DFT results

Crystal, Space group, Case, Functional, Remark, Result
aluminium nitride, -, boron–sulfur defect pair (B_Al–S_N), r2SCAN, -, transition level above valence band (+1/-1) 4.54 eV
VNb2B6, "P6/mmm, No. 191", -, r2SCAN, -, quadrupole coupling size (V) 1.71 MHz; highest NQR line (V) 0.365 MHz; field gradient Vzz (B) -0.28 ×10²¹ V/m²; field gradient's asymmetry (B) 0.49; quadrupole coupling size (B) 0.270 MHz; highest NQR line (B) 0.140 MHz
ZnCdTe2, "Cm, No. 8", "lithium substitutional on zinc (Li_Zn), 2a site at x = 0.49, y = 0, z = 0.49, growth conditions giving the lowest defect formation energy", r²SCAN+rVV10 with HSE06 band edges, -, formation energy with Fermi level at valence band top (charge 0) 0.71 eV; formation energy with Fermi level at valence band top (charge -1) 0.77 eV
Co4P4Te3Se, "Pc, No. 7", -, PBEsol, -, shear modulus (Hill average) 99.15 GPa; Young's modulus (Hill average) 240.1 GPa; highest zone-centre vibration of the computed cell 432.8 cm⁻¹; energy of mixing from CoPSe and CoPTe in the Pbca structure 18.31 meV/atom; Poisson's ratio (Hill average) 0.211; longitudinal speed of sound in a polycrystal 6.141 km/s
Ag8Al3, C2/m, -, r2SCAN, -, volume 16.6 Å³ per atom
RhV2, "I4/mmm, No. 139", -, PBEsol, -, volume 13.2 Å³ per atom
monolayer molybdenum trioxide stacked on monolayer HfSeS, -, -, r²SCAN+rVV10 with HSE06 band edges, "unreliable, as it has next to no gap; this method failed a lab check: barrier for holes", hole barrier from the lower sheet into the upper 2.48 eV
Sc3TiSn2N2, P3m1, -, rev-vdW-DF2, doubtful: it includes the strain energy of another functional's geometry, energy of formation -1.36 eV per atom